DFT results

* Sr<sub>2</sub>CuGaO<sub>3</sub>S (P4/nmm), F on the O site, Wyckoff 2c, x = 0.25, y = 0.25, z = 0.57, in the chemical potential limit that most favors the defect: r2SCAN with HSE06 band edges formation energy with Fermi level at valence band top (charge +1) 0.82 eV, formation energy with Fermi level at valence band top (charge 0) 2.86 eV, formation energy with Fermi level at valence band top (charge -1) 5.04 eV
* C<sub>12</sub>H<sub>16</sub>O<sub>2</sub> (P2<sub>1</sub>/c): r2SCAN+rVV10 nearest neighbours (C–H) 1.09 Å, nearest neighbours (C–O) 1.22 Å, nearest neighbours (C–C) 1.51 Å
* LiMn<sub>2</sub>F<sub>6</sub> (C2): r2SCAN+U mean electron mass 9.70 electron masses
* YScIn<sub>2</sub>N<sub>4</sub> (Pmm2), uniaxial strain ε = -1% along [001]: GW (G0W0@HSE06) computed band gap 2.6 eV
* wurtzite-stannite copper zinc germanium sulfide (Pmn2<sub>1</sub>), Al on the Zn site, at the allowed chemical potentials that minimize its formation energy: r2SCAN with HSE06 band edges (remark: further charges may be stable) formation energy with Fermi level in mid gap 0.71 eV
* Sr<sub>2</sub>MgBi<sub>2</sub>(110) surface (Cmc2<sub>1</sub>), film 14.1 angstroms in thickness: optPBE-vdW (remark: doubtful: it includes the strain energy of another functional's geometry) surface energy 0.8 J/m²
* CsCuThTe<sub>3</sub>(010) surface (Cmcm): r2SCAN+rVV10 surface energy 0.3 J/m²
* glassy Nb<sub>0.94</sub>Si<sub>0.06</sub>O<sub>2.47</sub>: r2SCAN+rVV10 (remark: a learned potential made the glass) mean Born charge (Nb) 6.22 e, mean Born charge (O) -2.48 e, mean Born charge (Si) 4.49 e